First-principles data

Within r2SCAN, EuIr2Si2 [I4/mmm] (remark: in its own antiferromagnetic order) is found to have a magnetic moment of 0.00 μB/formula unit.

LaMn2 [Fd-3m] was studied in LDA (remark: not the ground state), where its magnetic moment per formula unit equals 2.88 μB.

Within HSE06, calcium perrhenate [P4/nnc] is found to have a magnetic moment of 0.00 μB per formula unit.

Y8Fe2InGa5 [I4/mmm] was studied in PBEsol (remark: another spin order may be lower), where its net magnetic moment equals 2.1 μB/formula unit.

Within r2SCAN, Co7NiGe16 [Fm-3m] is found to have a total magnetic moment of 0.00 μB per formula unit.

U2Se4S [P42/nmc] was studied in r2SCAN (remark: the magnetic order is undecided), where its total spin moment per formula unit equals 0.00 μB.

Within PBE, dicesium oxide [Fm-3m] is found to have a net magnetic moment of 0.00 μB/formula unit.

Li2Ni31O32 [R-3m] was studied in r2SCAN+U, where its magnetic moment equals 2.00 μB per formula unit.

Th2CuAl2Si3 [P3m1] was studied in r2SCAN, where its magnetic moment equals 0.00 μB per formula unit.

Within r2SCAN, La2GdO3 [Immm] is found to have a net magnetic moment per f.u. of 0.00 μ_B.

Within rSCAN, MnVO4 [P21/c] is found to have a magnetic moment of 4.00 μB/formula unit.

Within BEEF-vdW, V3WNi3Si5 [R3m] (remark: another spin order may be lower) is found to have a net magnetic moment of 1.20 μB per formula unit.

Within r2SCAN, Ni3Mn3Ga2 [Pmmm] (remark: not the ground state) is found to have a net magnetic moment of 12.64 μB per formula unit.

KLaRu2O6 [I-42m] was studied in r2SCAN (remark: another spin order may be lower), where its total spin moment equals 4.01 μB per formula unit.

V4Al13Ge4 [F-43m] was studied in PBE, where its magnetic moment per formula unit equals 0.00 μB.

Dy10TiSi9O34 [Cm] was studied in r2SCAN (remark: 4f moments left out), where its magnetic moment equals 0.00 μB/formula unit.